DFT results

Task: estimate the r²SCAN result for Cs2PuB2O7 [C2/c].
Answer: effective mass of electrons 21.00 mₑ

Task: estimate the GGA-PBEsol result for an Ag1 Pd3 Te1(010) slab [P2₁/m] (9.4 Å thick film).
Answer: electronic DOS in a window of about ±0.2 eV centered on the Fermi energy 0.434 states/eV per atom

Task: estimate the r2SCAN with HSE06 band edges result for a H interstitial in ordered CuGaSe₁.₅S₀.₅ [C2] (defect formation energy minimized over growth conditions).
Answer: formation energy for E_F in the middle of the band gap 1.87 eV

Task: estimate the r2SCAN+rVV10 with HSE06 band edges result for Fd-3m Ge(100) on Fm-3m MgSe(100).
Answer: valence band offset of Ge with respect to MgSe 0.883 eV and conduction band offset of Ge with respect to MgSe -0.983 eV

Task: estimate the HSE06+D3(BJ) result for Br2 H1 Sc1 [P6₃/mmc] (at the lattice parameters of LuHBr₂).
Answer: calculated direct band gap 3.555 eV

Task: estimate the r²SCAN result for C2 Ir1 La1 [Amm2].
Answer: V_zz(La) -6.52 ×10²¹ V/m², electric field gradient asymmetry η at the lanthanum nucleus 0.01, magnitude of C_Q(La) 32.5 MHz, highest-frequency La NQR line 6.96 MHz, V_zz(C) -3.70 ×10²¹ V/m² and electric field gradient asymmetry η at the carbon nucleus 0.70

Q: What does r²SCAN give for Au2 Rh1 Zr1 [I4̄m2]?
A: The CIE L* is 80, the CIE 1976 a* coordinate is -5, the b* (CIELAB color) is 3 and the CIELAB chroma is 6.

Task: estimate the r²SCAN result for ZrNF [P21/c] (at 600 K).
Answer: frequency at 50% cumulative lattice thermal conductivity 117 1/cm and frequency at 90% cumulative lattice thermal conductivity 578 1/cm

Q: What does r²SCAN give for Hf1 Nb1 Ti1 [C2/m]?
A: The Hf 5d orbital occupancy per atom is 3.0, the occupied Hf 5d band centre relative to E_F is -1.52 eV, the Ti 3d orbital occupancy per atom is 2.8, the occupied Ti 3d band centre relative to E_F is -1.18 eV, the Nb 4d orbital occupancy per atom is 4.4 and the occupied Nb 4d band centre relative to E_F is -1.59 eV.

Q: What does r2SCAN+rVV10 give for La4 Sb1 Se3 [Cmmm]?
A: The mean atomic volume is 29.8 Å³/atom.

Task: estimate the r2SCAN+rVV10 result for amorphous S₂₃Si₄₆Te₃₁ (remark: a learned potential made the glass; this method failed its lab check; its conductivities tend to be low).
Answer: k_AF (T = 100 K) 0.139 W/(m K), k_AF (T = 150 K) 0.155 W/(m K), k_AF (T = 200 K) 0.165 W/(m K), k_AF (T = 250 K) 0.170 W/(m K), k_AF (T = 400 K) 0.178 W/(m K) and k_AF (T = 500 K) 0.180 W/(m K)

Task: estimate the r²SCAN result for Lu3 O7 Ta1 [P2₁/c].
Answer: lowest formation energy of an A_B + B_A antisite defect pair 0.88 eV

Task: estimate the r2SCAN+rVV10 result for the ZrO₂(110) (Fm3̄m) (distorted by relaxation)/Fe(110) (Im3̄m) interface (remark: this method missed its lab check).
Answer: high-frequency relative permittivity ε_∞ of the film normal to the interface 5.02

Q: What does HSE give for Ag2 F6 La1 [C2/m]?
A: The calculated spin-resolved band gap (one channel) is 4.77 eV.

Q: What does r²SCAN give for the (10-10) surface of CoAl2F9 [P-3m1]?
A: The surface IP is 9.68 eV.

Q: What does r2SCAN shifted to the HSE06 gap give for O6 Rh1 Sr1 Y2 [P2₁/c]?
A: The calculated optical absorption onset relative to E_g is 0.01 eV, the optical absorption edge at 10 μm⁻¹ (direct transitions only) is 2.02 eV, the α_dir(589 nm) is 10 per μm and the ideal PCE at 0.5 μm absorber thickness (direct transitions only) is 20.7 %.

Q: What does HSE give for Sb replacing Te in α-tellurium(IV) oxide?
A: The (0/1+) defect level above the top of the valence band is 1.02 eV, the (0/1+) defect level below the bottom of the conduction band is 3.14 eV, the (1−/0) defect level above the top of the valence band is 1.05 eV and the (1−/0) defect level below the bottom of the conduction band is 3.11 eV.

Q: What does r²SCAN give for Y2Cu3InGa4 [P-4m2]?
A: The small-sphere absorption in water over the 400–700 nm range is 17 μm²/μm³ and the small-sphere absorption in water over the 700–1350 nm range is 6.9 μm²/μm³.

Q: What does r²SCAN give for Fr1 I2 K1 [R3̄m] (+3% biaxial strain in (0001), no Poisson relaxation) (remark: without LO-TO splitting)?
A: The top zone-centre optical mode is 93 1/cm.

Q: What does r²SCAN give for Ag1 Cu1 Ga2 Se4 [I4̄]?
A: The average frequency weighted by the Ag partial VDOS is 81 1/cm, the average frequency weighted by the Cu partial VDOS is 110 1/cm, the average frequency weighted by the Ga partial VDOS is 171 1/cm and the average frequency weighted by the Se partial VDOS is 158 1/cm.

Task: estimate the PET-OMAD-S (machine-learned potential) result for Al1 Mg1 Y2 [P4/mmm].
Answer: lowest Γ-point phonon frequency excluding acoustic modes (imaginary reported as negative) 108.6 1/cm

Q: What does r²SCAN give for AgPdF5 [Immm]?
A: The ρλ along the worst axis is 123 ×10⁻¹⁶ Ω m² and the degree of spin polarization of the current is -35 %.

Task: estimate the r2SCAN+rVV10 result for C2H8Cl3MnN [P21/c].
Answer: mean net atomic charge of N from Bader analysis -1.10 e, mean net atomic charge of H from Bader analysis 0.18 e, mean net atomic charge of Mn from Bader analysis 1.42 e, mean net atomic charge of C from Bader analysis 0.26 e and mean net atomic charge of Cl from Bader analysis -0.75 e

Q: What does r2SCAN+rVV10 give for a γ-copper monobromide(110) slab [F4̄3m]?
A: The surface energy σ is 0.20 J/m2.